{"compound": "FeCo3Pd2", "space_group": "P2/m, #10", "method": "optB86b-vdW", "remark": "another spin order may be lower", "net magnetic moment [μB per formula unit]": 8.51}